{"formula": "NaAsS₂", "sg": "C2/c, no. 15", "xc": "N12", "unit-cell volume [Å³]": 354.4, "number of formula units Z": 4}
{"formula": "CdPbS₂", "sg": "C2/m, no. 12", "xc": "r2SCAN+rVV10", "unit cell volume (Z = 2) [Å³]": 183.6}
{"formula": "TiSiO4", "sg": "I41md", "xc": "MACE-MPA-0+D3(BJ) (machine-learned potential)", "unit cell volume [Å³]": 219.6, "number of formula units Z": 4}
{"formula": "LaPtP", "sg": "P63/mmc", "xc": "r2SCAN+SOC", "conventional cell volume (Z = 2) [Å³]": 127.1}
{"formula": "Ga2Se2Te", "sg": "I41md", "xc": "r2SCAN meta-GGA", "unit cell volume (20 atoms) [Å³]": 583.4, "volume per atom [Å³]": 29.17}
{"formula": "cubic AlN", "sg": "F-43m, no. 216", "xc": "PBE+D3", "cell volume V [Å³]": 84.01, "number of atoms in the cell": 8}
{"formula": "WZnO₄", "sg": "C2, no. 5", "xc": "PET-OMAD-S (machine-learned potential)", "conventional cell volume (Z = 8) [Å³]": 548.8, "volume per atom [Å³]": 11.43}
{"formula": "RhRu3", "sg": "P-6m2", "xc": "MACE-MPA-0 (machine-learned potential)", "unit cell volume [Å³]": 55.66, "number of formula units Z": 1}
{"formula": "MnInAsSe", "sg": "R3m", "xc": "GGA-PBEsol", "remark": "not the ground state", "conventional cell volume (hexagonal axes, Z = 3) [Å³]": 316.0}
{"formula": "ZrO", "sg": "Pm-3m, no. 221", "xc": "r2SCAN meta-GGA", "unit-cell volume [Å³]": 85.14, "number of formula units Z": 3}
{"formula": "MgCsSbBr₆", "sg": "P312, no. 149", "xc": "BEEF-vdW", "unit-cell volume (9 atoms) [Å³]": 369.9}
{"formula": "AgRbI₂", "sg": "Cmcm, no. 63", "xc": "r2SCAN+rVV10", "volume of the conventional unit cell (Z = 4) [Å³]": 636.6}
{"formula": "Nd₂O₂Se", "sg": "P-3m1, no. 164", "xc": "r2SCAN meta-GGA", "volume of the conventional unit cell [Å³]": 97.85, "number of atoms in the cell": 5}
{"formula": "Ge₅Sn", "sg": "P3m1, no. 156", "xc": "MACE-MPA-0 (machine-learned potential)", "volume of the unit cell (Z = 1) [Å³]": 151.4}
{"formula": "delafossite CuRhO2", "sg": "R-3m", "xc": "r2SCAN+U", "cell volume (hexagonal axes, 12 atoms) [Å³]": 140.8, "volume per atom [Å³]": 11.73}
{"formula": "Ca₃SrTe₂S₂", "sg": "Cmmm, no. 65", "xc": "r2SCAN meta-GGA", "volume of the unit cell [Å³]": 467.0, "number of formula units Z": 2, "volume per atom [Å³]": 29.19}
{"formula": "ZrAl₂BaO₆", "sg": "P4/mmm, no. 123", "xc": "SevenNet-l3i5 (machine-learned potential)", "conventional cell volume [Å³]": 107.7, "number of atoms in the cell": 10, "volume per atom [Å³]": 10.77}
{"formula": "Y7BiV8O32", "sg": "I-4", "xc": "r2SCANh", "volume of the conventional unit cell (96 atoms) [Å³]": 1136}
{"formula": "CaLiP₃O₉", "sg": "P-1, no. 2", "xc": "r2SCAN+rVV10", "unit cell volume [Å³]": 324.0, "number of formula units Z": 2}
{"formula": "Al₂InFe", "sg": "I4/mmm, no. 139", "xc": "r2SCAN meta-GGA", "remark": "doubtful", "volume of the unit cell [Å³]": 130.8, "number of atoms in the cell": 8, "volume per atom [Å³]": 16.34}
{"formula": "BeYRbTe₃", "sg": "Cmcm, no. 63", "xc": "r2SCAN+rVV10", "cell volume V (24 atoms) [Å³]": 789.1, "volume per atom [Å³]": 32.88}
{"formula": "InGa₃As₄", "sg": "P3m1, no. 156", "xc": "DFT-LDA", "unit-cell volume [Å³]": 188.3, "number of formula units Z": 1}
{"formula": "SnGeO₄", "sg": "Cmmm, no. 65", "xc": "SCAN", "unit cell volume [Å³]": 128.5, "number of formula units Z": 2}
{"formula": "CaMg5Ag2", "sg": "Immm", "xc": "MACE-MPA-0 (machine-learned potential)", "volume of the unit cell [Å³]": 378.2, "number of atoms in the cell": 16, "volume per atom [Å³]": 23.64}
{"formula": "Sn₄Mn₆ScGe₂", "sg": "P6/mmm, no. 191", "xc": "PET-OMat-S (machine-learned potential)", "cell volume V (13 atoms) [Å³]": 210.8}
{"formula": "WTaCr₂N₄", "sg": "P3m1, no. 156", "xc": "PET-OMat-S (machine-learned potential)", "volume of the unit cell [Å³]": 92.27, "number of formula units Z": 1, "volume per atom [Å³]": 11.53}
{"formula": "Sb₂O₂Te", "sg": "I4/mmm, no. 139", "xc": "MACE-MPA-0 (machine-learned potential)", "unit cell volume [Å³]": 191.0, "number of atoms in the cell": 10}
{"formula": "HgPuP₂O₈", "sg": "C2/m, no. 12", "xc": "r2SCAN meta-GGA", "unit cell volume [Å³]": 375.8, "number of atoms in the cell": 24}
{"formula": "Ti₅CN₄", "sg": "P-6m2, no. 187", "xc": "MACE-MPA-0 (machine-learned potential)", "volume of the conventional unit cell [Å³]": 99.95, "number of atoms in the cell": 10}
{"formula": "BaYInBr6", "sg": "P-31c", "xc": "r2SCAN+rVV10", "cell volume [Å³]": 688.7, "number of formula units Z": 2}
{"formula": "SnTa₄Hf₂Sc₄C₈", "sg": "P2/m, no. 10", "xc": "r2SCAN meta-GGA", "conventional cell volume [Å³]": 269.0, "number of atoms in the cell": 19}
{"formula": "Nb2V3Al", "sg": "R-3m", "xc": "HSE06 hybrid DFT", "unit-cell volume (hexagonal axes) [Å³]": 269.8, "number of formula units Z": 3}